Calculated properties

At the r2SCAN shifted to the HSE06 gap level, Sr3MgH8 (space group P63mc) shows a refractive index at 589 nm (E ⊥ c) of 2.04 and a RI at 589 nm (along c) of 2.06. At the r²SCAN level, La4NiPt3Si4 (space group C2) (P = 0.5 GPa) shows a theoretical Eg of 0.00 eV. According to r2SCAN with HSE06 band edges, a native O interstitial in Li3NbO4 (trilithium niobate) (space group P2/c) (growth conditions giving the lowest defect formation energy) has a ΔHf (EF = E_VBM + Eg/2) of 2.51 eV. At the HLE17 level, In2SeBr4 (space group I4/mmm) shows a hole conductivity effective mass (directional harmonic mean) of 0.712 m0. According to r²SCAN, Cu5AuZn2 (space group Pbam) has a number of 3d electrons per copper atom in filled states of 9.8, a Cu 3d-band center vs. EF (occupied states) of -3.12 eV, a number of 5d electrons per gold atom in filled states of 9.7, an Au 5d-band center vs. EF (occupied states) of -5.41 eV, a number of 3d electrons per zinc atom in filled states of 10 and a Zn 3d-band center vs. EF (occupied states) of -7.75 eV. At the r²SCAN level, Li2SrOs2O7 (space group I4/mmm) shows an abs(m_spin) on Os (SOC) of 0.99 μ_B. At the r²SCAN level, Mn2Co4Sn2C (space group I4/mmm) shows an atomic volume of 12.6 Å³/atom. According to r2SCAN+rVV10, a neutral vacant Co site in Nb2IrCo3 (space group P63/mmc) (supercell of 36 atoms) has an electron spin polarization in an energy window around EF of -7.65 % and a largest single-site spin moment (m_max) of 1.753 μ_B.